First-principles data

AlLaN<sub>2</sub> (space group P2<sub>1</sub>/c, monoclinic)
functional: HSEsol
formation energy: -1.5 eV per atom

B<sub>6</sub>Nb<sub>4</sub>Ta (space group Cmmm, orthorhombic)
functional: DFT (r2SCAN)
interband ε2 (0.5 eV): 74
interband ε2 (0.75 eV): 44
interband ε2 (1 eV): 32
interband ε2 (1.25 eV): 27
interband ε2 (1.5 eV): 24
interband ε2 (2 eV): 19

Ag<sub>2</sub>Co<sub>5</sub> (space group I4/mmm, tetragonal)
functional: MACE-MPA-0 (machine-learned potential)
lowest optical phonon at the zone centre (negative if imaginary): 59.80 cm⁻¹

P-421m BaTe3(001) on I-42d AgAlS2(101)
functional: r2SCAN+rVV10
work of separation: 0.658 J/m²
shortest distance across: 2.60 Å
interface dipole: -0.490 eV

S<sub>8</sub>Sn<sub>2</sub>TaZr (space group P2/m, monoclinic), (100) in-plane biaxial strain of +2.4%
functional: rev-vdW-DF2
volume: 23 Å³ per atom

PbSnO<sub>3</sub>/LaY<sub>0.5</sub>Ga<sub>0.5</sub>O<sub>3</sub> interface on PbSnO<sub>3</sub>(001)
functional: a dielectric-dependent hybrid + spin-orbit coupling
hole barrier from the first layer into the second: 0.720 eV
calculated first layer's gap: 3.003 eV
calculated second layer's gap: 6.668 eV

Al<sub>2</sub>FeTe<sub>4</sub> (space group I-4, tetragonal)
functional: DFT (r2SCAN)
largest atomic moment: 3.37 μB
magnetisation: 0.00 T
lead of parallel spins over the best other order: -5 meV per magnetic atom

HNaO<sub>8</sub>P<sub>2</sub>Zn<sub>2</sub> (space group P-1, triclinic)
functional: DFT (r2SCAN)
distance to the next valence band: 0.02 eV

AsPd<sub>5</sub>Pt (space group P4/mmm, tetragonal)
functional: DFT (r2SCAN)
bulk modulus: 181 GPa

Co<sub>2</sub>Ir<sub>3</sub>Pt<sub>2</sub> (space group Cmmm, orthorhombic)
functional: DFT (r2SCAN)
mean Bader charge (Co): 0.55 e
mean Bader charge (Ir): -0.16 e
mean Bader charge (Pt): -0.30 e

amorphous SiAlSrLiO<sub>x</sub> (Si:Al:Sr:Li = 63:15:12:10)
functional: r2SCAN+rVV10
remark: a learned potential made the glass
harmonic heat capacity (100 K): 0.267 J/(g K)
harmonic heat capacity (150 K): 0.409 J/(g K)
harmonic heat capacity (200 K): 0.527 J/(g K)
harmonic heat capacity (250 K): 0.623 J/(g K)
harmonic heat capacity (300 K): 0.703 J/(g K)
harmonic heat capacity (400 K): 0.822 J/(g K)

MnNbOF5·4H2O (space group P2_1), (100)-oriented surface
functional: r2SCAN+rVV10
surface energy: 0.5 J/m²

BiGaSb<sub>2</sub>Te<sub>6</sub> (space group Cm, monoclinic), nanosheet, 1-layer-thick film
functional: rVV10
cleavage energy: 0.4 J/m²

Cs2SeI4 (space group I4/mmm), -2.4% biaxial strain in the (001) plane
functional: optB88-vdW
calculated band gap: 1.3 eV

Cl<sub>12</sub>K<sub>2</sub>Pt<sub>3</sub>Ti (space group P-1, triclinic), start: HSE06
functional: derived from G₀W₀@HSE06
widening of HSE06's gap by G0W0: 1.32 eV

AgBaCd<sub>2</sub> (space group Cmcm, orthorhombic)
functional: DFT (r2SCAN)
absorption of a small sphere in water (400 to 700 nm): 17 μm²/μm³
absorption of a small sphere in water (700 to 1350 nm): 5.6 μm²/μm³

Br<sub>2</sub>I<sub>4</sub>K<sub>2</sub>U (space group C2/m, monoclinic)
functional: r2SCAN+U shifted to the HSE06 gap
calculated onset above band gap: 0.19 eV
onset of direct absorption at 10 per μm: 4.16 eV
direct absorption at 589 nm: 0.00 per μm
efficiency of an ideal solar cell 0.5 μm thick by direct absorption: 4.8 %

MnNb<sub>2</sub>O<sub>6</sub> (space group Pbcn, orthorhombic)
functional: DFT (r2SCAN)
formation energy: -2.8 eV per atom

BaBe2ZnB2O6F2 (space group P-3)
functional: DFT (PBEsol)
volume: 10 Å³ per atom

Nb<sub>3</sub>W (space group Fm-3m, cubic)
functional: DFT (r2SCAN)
states at Fermi level with spin-orbit coupling: 1.07 per eV per atom
cohesive energy with spin-orbit coupling: 6.68 eV/atom

HfRh<sub>2</sub>Sc<sub>2</sub> (space group P-3m1, trigonal)
functional: MACE-MPA-0 (machine-learned potential)
elastic constant C44: 57.14 GPa
Poisson's ratio (Hill average): 0.344
longitudinal speed of sound in a polycrystal: 4.606 km/s
transverse speed of sound in a polycrystal: 2.247 km/s
elastic Debye temperature: 277.0 K

GdH<sub>2</sub>IO<sub>2</sub> (space group P2<sub>1</sub>/m, monoclinic)
functional: r2SCAN+rVV10
Curie Weiss temperature: -2.3 K

O<sub>4</sub>Y<sub>2</sub>Zn (space group C2/m, monoclinic), (311) surface, 2 Y termination above ZnO<sub>4</sub>, from the bulk band edges
functional: DFT (r2SCAN)
surface electron affinity: 1.6 eV

Ba<sub>2</sub>InNbO<sub>6</sub> (space group Fm-3m, cubic)
functional: DFT (r2SCAN)
energy above hull: 0.0 meV/atom
cohesive energy: 5.90 eV/atom
density: 6.70 g/cm³

BiLuO<sub>2</sub> (space group R-3m, rhombohedral)
functional: DFT (r2SCAN)
lattice constant a: 3.433 Å
lattice constant c: 20.66 Å
density: 9.825 g/cm³
mean distance to the nearest neighbour: 2.281 Å
mean distance from Bi to its 2 nearest neighbours: 2.388 Å

CrF<sub>4</sub>Sr (space group I4/mcm, tetragonal), (101) surface, F termination above Sr, from the bulk band edges
functional: r2SCAN+U
surface ionization energy: 3.8 eV

Ti2WSi6 (space group C222)
functional: Eliashberg theory (on r2SCAN's linear response, with PBEsol's spin-orbit correction)
Sommerfeld coefficient γ in r2SCAN, with any correction for spin-orbit coupling: 6.79 mJ/(mol K²)
superconducting temperature by anisotropic Eliashberg theory in r2SCAN, with any correction for spin-orbit coupling: 0.0 K
electron-phonon coupling λ: 0.24
superconducting temperature by isotropic Eliashberg theory: 0.0 K
product of λ and the phonons' mean square energy in r2SCAN, with any correction for spin-orbit coupling: 278 meV²
logarithmic mean energy of the phonons that couple in r2SCAN, with any correction for spin-orbit coupling: 29.3 meV

Ag<sub>2</sub>Co<sub>3</sub>Ti<sub>2</sub> (space group R3m, rhombohedral)
functional: vdW-DF-cx
magnetic moment: 0.5 μB per atom

CuMnO<sub>3</sub>SSr<sub>2</sub> (space group P4/nmm, tetragonal)
functional: DFT (r2SCAN)
mean Bader charge (Sr): 1.56 e
mean Bader charge (Cu): 0.43 e
mean Bader charge (Mn): 1.69 e
mean Bader charge (O): -1.36 e
mean Bader charge (S): -1.18 e

AgMg<sub>2</sub>Zr (space group P4/mmm, tetragonal)
functional: DFT (r2SCAN)
volume: 20 Å³ per atom

La6Al2SiS14 (space group P3), holes
functional: r2SCAN + spin-orbit coupling
Seebeck coefficient at 600 K (doping 1e+18 per cm³): 620 μV/K
Seebeck coefficient at 600 K (doping 1e+19 per cm³): 423 μV/K
Seebeck coefficient at 600 K (doping 1e+20 per cm³): 234 μV/K
Seebeck coefficient at 600 K (doping 1e+21 per cm³): 84 μV/K

Ni<sub>2</sub>O<sub>8</sub>P<sub>2</sub>Sr (space group P-1, triclinic), (001) surface, Sr termination above 2 O
functional: r2SCAN+U
outer atoms move out from slab middle (Sr): -0.33 Å